{"formula": "cubic Al₄Cu₃O₁₂Y", "sg": "Im-3, No. 204", "xc": "r2SCAN", "mass density [g cm⁻³]": 5.36, "energy above the lowest-energy combination of other phases [meV per atom]": 2, "energy of cohesion [eV per atom]": 5.61}
{"formula": "amorphous Co₀.₇Si₀.₁₈B₀.₁₂", "xc": "r2SCAN", "remark": "a learned potential made the glass", "ρ [g cm⁻³]": 7.700, "mean coordination number ⟨r⟩": 12.11, "average bond length [Å]": 2.440, "ΔEf [eV per atom]": -0.088}
{"formula": "monoclinic LaPd₂Si₂", "sg": "C2/c, No. 15", "xc": "r2SCAN", "mass density [g cm⁻³]": 7.03, "energy above the lowest-energy combination of other phases [meV per atom]": 63, "energy of cohesion [eV per atom]": 5.19, "N(EF) [per eV per atom]": 0.51}
{"formula": "Ca2PdPtGa4Sn2", "sg": "Amm2", "xc": "r2SCAN", "mass density [g cm⁻³]": 7.033, "nearest-neighbor distance averaged over all atoms [Å]": 2.698, "unit cell dimension c [Å]": 11.80, "average distance d_avg from Pd to the 5 nearest atoms [Å]": 2.555, "average distance d_avg from Pt to the 5 nearest atoms [Å]": 2.556}
{"formula": "triclinic La₂RhSe₆Zn", "sg": "P1, No. 1", "case": "spin-paired calculation", "xc": "r2SCAN+rVV10", "mass density [g cm⁻³]": 6.41, "energy of cohesion [eV per atom]": 4.61}
{"formula": "rhombohedral La₂O₃", "sg": "R-3c, No. 167", "xc": "r2SCAN", "mass density [g cm⁻³]": 6.14, "energy above the lowest-energy combination of other phases [meV per atom]": 51, "energy of cohesion [eV per atom]": 6.91, "experimental value": "La2O3 (P-3m1): density 6.51 g/cm³ (theoretical full density), cohesive energy 6.98 eV per atom (atomization enthalpy at 298 K, from measured heats, thermochemical cycle)"}
{"formula": "monoclinic Ca₇O₁₂Pd₃", "sg": "C2, No. 5", "xc": "r2SCAN", "mass density [g cm⁻³]": 4.74, "energy above the lowest-energy combination of other phases [meV per atom]": 25, "energy of cohesion [eV per atom]": 5.06}
{"formula": "trigonal AuF₃Sn", "sg": "P3, No. 143", "xc": "r2SCAN+rVV10", "mass density [g cm⁻³]": 7.48, "energy above the lowest-energy combination of other phases [meV per atom]": 164, "energy of cohesion [eV per atom]": 3.94, "N(EF) [per eV per atom]": 0.06}
{"formula": "orthorhombic Ni₅Si₃Th", "sg": "Pnma, No. 62", "xc": "r2SCAN", "mass density [g cm⁻³]": 8.44, "energy above the lowest-energy combination of other phases [meV per atom]": 15, "energy of cohesion [eV per atom]": 5.48, "N(EF) [per eV per atom]": 0.52}
{"formula": "MgBeSiO4", "sg": "Pc", "xc": "r2SCAN", "mass density [g cm⁻³]": 2.87, "energy above the lowest-energy combination of other phases [meV per atom]": 48, "energy of cohesion [eV per atom]": 6.07}
{"formula": "Cd3Ti2O7", "sg": "Cmc21", "xc": "r2SCAN", "mass density [g cm⁻³]": 6.46, "energy above the lowest-energy combination of other phases [meV per atom]": 39, "energy of cohesion [eV per atom]": 5.00}
{"formula": "monoclinic Ca₂N₂Sr", "sg": "C2/m, No. 12", "xc": "r2SCAN", "mass density [g cm⁻³]": 3.23, "energy above the lowest-energy combination of other phases [meV per atom]": 33, "energy of cohesion [eV per atom]": 3.94}
{"formula": "tetragonal Al₂Ge₇Se", "sg": "I-4m2, No. 119", "xc": "r2SCAN+rVV10", "mass density [g cm⁻³]": 4.61, "energy above the lowest-energy combination of other phases [meV per atom]": 33, "energy of cohesion [eV per atom]": 4.00}
{"formula": "Mn3CP", "sg": "Cmcm", "xc": "r2SCAN+rVV10", "mass density [g cm⁻³]": 6.36, "energy of cohesion [eV per atom]": 4.67, "N(EF) [per eV per atom]": 0.435}
{"formula": "orthorhombic Pd₃Te₂", "sg": "Cmcm, No. 63", "xc": "r2SCAN+rVV10", "mass density [g cm⁻³]": 9.77, "energy above the lowest-energy combination of other phases [meV per atom]": 45, "energy of cohesion [eV per atom]": 4.01, "N(EF) [per eV per atom]": 0.53, "experimental value": "density 9.87 g/cm³ (Rh3Te2 type, X-ray density, X-ray diffraction)"}
{"formula": "amorphous Ge₀.₂₄Si₀.₂₆Te₀.₂₆Se₀.₂₄", "xc": "r2SCAN+rVV10", "remark": "a learned potential made the glass", "ρ [g cm⁻³]": 4.28}
{"formula": "NiFe3O5F", "sg": "C2", "xc": "r2SCAN+U", "mass density [g cm⁻³]": 5.27, "energy above the lowest-energy combination of other phases [meV per atom]": 29}
{"formula": "Ba5Fe8Ru2As10", "sg": "I4/m", "xc": "r2SCAN", "mass density [g cm⁻³]": 6.52, "energy above the lowest-energy combination of other phases [meV per atom]": 59, "energy of cohesion [eV per atom]": 4.20, "N(EF) [per eV per atom]": 0.51}
{"formula": "tetragonal Ag₂BeGeSe₄", "sg": "I-4, No. 82", "xc": "r2SCAN", "mass density [g cm⁻³]": 5.53, "energy above the lowest-energy combination of other phases [meV per atom]": 8, "energy of cohesion [eV per atom]": 3.36}
{"formula": "hexagonal AgNiO₂", "sg": "P6₃/mmc, No. 194", "xc": "r2SCAN+U", "mass density [g cm⁻³]": 7.18}
{"formula": "orthorhombic O₅Ta₂", "sg": "Pnma, No. 62", "xc": "r2SCAN", "mass density [g cm⁻³]": 5.87, "energy above the lowest-energy combination of other phases [meV per atom]": 68, "energy of cohesion [eV per atom]": 7.32, "experimental value": "O5Ta2 (phase not stated): density 8.2 g/cm³ (given as specific gravity), cohesive energy 7.16 eV per atom (atomization enthalpy at 298 K, from measured heats, thermochemical cycle)"}
{"formula": "cubic S₂Si", "sg": "I2₁3, No. 199", "xc": "r2SCAN", "mass density [g cm⁻³]": 1.79, "energy above the lowest-energy combination of other phases [meV per atom]": 30, "energy of cohesion [eV per atom]": 4.26, "experimental value": "S2Si (Ibam): cohesive energy 4.21 eV per atom (heats of formation); S2Si (orthorhombic, Ibam): density 2.02 g/cm³"}
{"formula": "Mg3Y6CuNi2", "sg": "Cmmm", "xc": "r2SCAN", "mass density [g cm⁻³]": 4.566, "nearest-neighbor distance averaged over all atoms [Å]": 3.040, "unit-cell edge length a [Å]": 4.880, "lattice constant b [Å]": 14.60, "unit cell dimension c [Å]": 8.035, "average distance d_avg from Cu to the 8 nearest atoms [Å]": 2.950}
{"formula": "amorphous Hf₀.₅₃Ti₀.₁₉Ta₀.₁₈Zr₀.₁O₂.₀₉", "xc": "r2SCAN+rVV10", "remark": "a learned potential made the glass", "ρ [g cm⁻³]": 7.747, "Young's modulus [GPa]": 123.981, "mean cationic coordination number ⟨CN⟩": 6.197, "average bond length [Å]": 2.058, "ΔEf [eV per atom]": -3.502}